Simulation summary

NiAs-type ferrous telluride by PBE => cell volume V (Z = 2) 74.37 Å³
LuPt$_2$Al$_2$ (space group #139) by r²SCAN => cell volume V (Z = 2) 179.4 Å³
scandium oxide hydroxide (space group #36) by r2SCAN+rVV10 => cell volume V 167.4 Å³, number of atoms in the cell 16
ordered ZnS$_{0.5}$Se$_{0.5}$ (space group #160) by Stillinger-Weber (force field) => cell volume V (hexagonal axes) 514.3 Å³, number of atoms in the cell 24, volume per atom 21.43 Å³
Rb3AlO3 (space group C2/m) by r2SCAN+rVV10 => cell volume V (Z = 4) 532.6 Å³
carborundum (space group #187) by rev-vdW-DF2 => cell volume V 55.21 Å³, number of formula units Z 2, volume per atom 13.80 Å³
NaCl-type barium monosulfide by PBE => cell volume V (8 atoms) 266.9 Å³
manganese monotelluride (space group #216) by rev-vdW-DF2 => cell volume V 249.4 Å³, number of formula units Z 4
L12 LaPd3 (space group Pm-3m) by r²SCAN => cell volume V 74.80 Å³, number of atoms in the cell 4
Ca$_6$CuAu$_3$ (space group #11) by r²SCAN => cell volume V (Z = 2) 572.2 Å³, volume per atom 28.61 Å³
YRhB2O6 (space group P-1) by r²SCAN => cell volume V (Z = 3) 294.0 Å³, volume per atom 9.800 Å³
Cd$_3$PbSe$_4$ (space group #160) by HSE06 => cell volume V (hexagonal axes) 753.7 Å³, number of formula units Z 3
tolbachite (CuCl2) (space group C2/m) by r2SCAN+D3(BJ) => cell volume V (6 atoms) 128.2 Å³
ZnSnO2 (space group P4mm) by vdW-DF-cx => cell volume V (4 atoms) 64.38 Å³, volume per atom 16.10 Å³
MnSI (space group #59) by r2SCAN+rVV10 => cell volume V 157.4 Å³, number of atoms in the cell 6
Co$_8$AlB$_3$ (space group #89) by MACE-MPA-0 (machine-learned potential) => cell volume V 113.9 Å³, number of formula units Z 1, volume per atom 9.494 Å³
barium magnesium tetrafluoride (space group #31) by PBE => cell volume V 186.3 Å³, number of formula units Z 2
Zn$_2$GaO$_3$F (space group #76) by r²SCAN => cell volume V 304.6 Å³, number of atoms in the cell 28, volume per atom 10.88 Å³
ordered Cd$_{0.5}$Hg$_{0.5}$Se (space group #122) by WC => cell volume V (16 atoms) 462.1 Å³
Ba$_3$ZrPb$_2$O$_9$ (space group #123) by PBEsol => cell volume V 229.2 Å³, number of atoms in the cell 15
Y$_5$S$_4$ (space group #166) by r²SCAN => cell volume V (hexagonal axes, 27 atoms) 615.6 Å³
Sc3TaN4 (space group Cmmm) by r²SCAN => cell volume V 176.2 Å³, number of formula units Z 2
ferroelectric lithium metaniobate by HSE06 => cell volume V (hexagonal axes, Z = 6) 315.3 Å³, volume per atom 10.51 Å³
Li$_4$CrF$_7$ (space group #216) by r2SCAN+U => cell volume V 558.2 Å³, number of formula units Z 4